First-principles data

compound; space group; system; theory; remark; result
KAg₂CrCl₆; R3; -; r2SCAN+U+rVV10; -; volume magnetization μ_0M 0.14 T
UPTe; I4/mmm; (100)-oriented surface, 4.0 Å slab; PBEsol; -; work function 4.5 eV
Heusler ScAu₂In; -; -; r2SCAN; -; "square root of the per-axis mean-square displacement (MSD) of Sc at 298 K 0.103 Å; square root of the per-axis mean-square displacement (MSD) of Au at 298 K 0.133 Å; square root of the per-axis mean-square displacement (MSD) of In at 298 K 0.112 Å"
SrPdSb; P6̄m2; -; LDA; without LO-TO splitting; highest phonon wavenumber at q = 0 (without LO–TO splitting) 204 cm^-1
zinc-blende BeTe(110)/hexagonal SrCuAs(101̄0); -; -; r2SCAN+rVV10; -; "work per unit area to separate the interface into two free surfaces 0.479 J m-2; shortest nearest-neighbour distance across the interface 2.26 Å; interface dipole 0.489 eV"
ZnS₀.₁₈₇₅Te₀.₈₁₂₅/GaAs₀.₂₅Sb₀.₇₅ interface on InAs₀.₄₃₇₅P₀.₅₆₂₅(110); -; -; HSE06 + SOC; -; "ΔE_v (ZnS₀.₁₈₇₅Te₀.₈₁₂₅ relative to GaAs₀.₂₅Sb₀.₇₅) -0.813 eV; computed E_g(ZnS₀.₁₈₇₅Te₀.₈₁₂₅) 1.85 eV; computed E_g(GaAs₀.₂₅Sb₀.₇₅) 0.583 eV"
AgAu2Bi2; P4/mbm; -; r2SCAN; -; "CIELAB lightness L* 86; color coordinate a* -1; b* coordinate in CIELAB colour space 4; colour coordinate C* (CIELAB) 4"
Sc₃CrGa₃Ge₂; P6̄2m; -; r2SCAN; -; "partial DOS of Sc 3d states at E_F per eV and Sc atom 0.46; partial DOS of Cr 3d states at E_F per eV and Cr atom 0.50; partial DOS of Ga 4s states at E_F per eV and Ga atom 0.017; partial DOS of Ga 4p states at E_F per eV and Ga atom 0.12; partial DOS of Ge 4s states at E_F per eV and Ge atom 0.016; partial DOS of Ge 4p states at E_F per eV and Ge atom 0.087"
Sn₂Ge₅; P1̄; P_Ge defect (site 2 of 5), 1 out of 20; r2SCAN; -; electronic DOS in a window of about ±0.4 eV centered on the Fermi energy 0.140 states/eV per atom
TiN on CdSe(0001); -; -; r2SCAN; -; interfacial energy 1.26 J m-2
VTc6Ge; P-6m2; -; r2SCAN; -; E_form 0.0 eV per atom
CdSnZn2Te4; I-4; -; r2SCAN+D3(BJ)-ATM; -; average electron effective mass 0.22 m₀
ZrAgGa₂; P4/mmm; +3% equibiaxial strain in (001); PBEsol; -; "electronic DOS in a window of about ±0.2 eV centered on the Fermi energy 0.369 states/eV per atom; average band velocity magnitude at E_F 6.422 10⁵ m/s; avg. in-plane stress (+ = tension) 4.434 GPa"
Sc₂In₂P₃F₃; C2; under uniaxial strain of -3% in the [010] direction; GW (G₀W₀@PBE); -; computed lowest direct bandgap 1.307 eV
CaHf₂Rh₃; P4/mmm; (001)-oriented surface, a half-occupied layer of Ca termination above Rh; r2SCAN; -; work function 2.0 eV
LaPd₃Al₂; P6/mmm; -; r2SCAN; -; bulk elastic modulus 124 GPa
hexagonal MoTe₂(0001)/cubic Cs₂SnCl₆(111); -; -; r2SCAN+rVV10; -; "work per unit area to separate the interface into two free surfaces 0.257 J m-2; shortest nearest-neighbour distance across the interface 3.95 Å; interface dipole 0.290 eV"
V₃C; Pnma; -; r2SCAN; -; "bare conduction-electron plasma energy E_p 2.66 eV; lowest of the three principal unscreened plasma energies 1.98 eV; lowest-energy plasmon 15.61 eV; fraction of incident sunlight absorbed by an opaque specimen 40 %; visible transmittance T_vis at a film thickness of 10 nm 16 %; hyperbolic spectral bandwidth Δ(ħω) 0.00 eV"
YSc2Al; P4/mmm; neutral Al-on-Y antisite, 32-atom cell, from the pure elements; HSE06; doubtful: it includes the strain energy of another functional's geometry; formation enthalpy -0.4 eV
Ga₃O₃(PO₄); R3m; Oᵢ defect; HSE06; further charges may be stable; "(+2/+1) defect level above the top of the valence band 0.68 eV; (+2/+1) defect level below the bottom of the conduction band 4.75 eV; (+1/0) defect level above the top of the valence band 1.82 eV; (+1/0) defect level below the bottom of the conduction band 3.61 eV; (0/-2) defect level above the top of the valence band 3.08 eV; (0/-2) defect level below the bottom of the conduction band 2.36 eV"
Heusler TbCu₂In; -; -; r2SCAN+rVV10; 4f moments left out; magnetization M 0.0 μB per atom
Rb2TlNpSe4; P2/m; -; r2SCAN+rVV10; -; magnetization M 0.0 μB per atom
Zn₂FeCr₃O₈; R3̄m; calculated at 600 K; r2SCAN+U; -; "κ_L ∥ a (within one 100 nm grain) 7.9 W/(m K); κ_L along b in a single 100 nm grain 7.9 W/(m K); lattice thermal conductivity along the c axis within a single 100 nm grain 7.4 W/(m K)"
Sc4Bi3Se; Cmmm; -; PBEsol + SOC; -; "ρ_a(300 K) 39 μΩ cm; ρ (I ∥ b) at room temperature 33 μΩ cm; c-axis resistivity at room temperature 35 μΩ cm"